Computed values

We ran PBEsol+DMFT on trigonal Ba3CaRu2S9 (P-3m1, no. 164) and found that its coefficient of the T-linear term in the electronic heat capacity is 30.77 mJ/(mol K²).
When monoclinic V2Al3 (C2/m, no. 12) is calculated with PBEsol+DMFT, the coefficient of the T-linear term in the electronic heat capacity is 5.530 mJ/(mol K²).
We ran PBEsol+DMFT on a (0001) film of CoPd (about 8 Å thick ({111} on the underlying cubic axes), with Ru for the outermost Pd) and found that its coefficient of the T-linear term in the electronic heat capacity is 17.072 mJ/(mol K²).
When trigonal Ta3Nb2CrC6 (P3m1, no. 156) is calculated with PBEsol+DMFT, the coefficient of the T-linear term in the electronic heat capacity is 43.88 mJ/(mol K²).
When OsRhPtNi (Pmmm) is calculated with PBEsol+DMFT, the coefficient of the T-linear term in the electronic heat capacity is 14.188 mJ/(mol K²).
When tetragonal TiCo2Sn (P4/mmm, no. 123) (-1% biaxial strain in the (001) plane) is calculated with PBEsol+DMFT, the coefficient of the T-linear term in the electronic heat capacity is 21.252 mJ/(mol K²).
When hexagonal ZrWCrC (P-6m2, no. 187) is calculated with PBEsol+DMFT, the coefficient of the T-linear term in the electronic heat capacity is 12.056 mJ/(mol K²).
We ran PBEsol+DMFT on the (110) surface of Ti3RhZn2 (P4mm) (6.6 Å film) and found that its coefficient of the T-linear term in the electronic heat capacity is 31.890 mJ/(mol K²).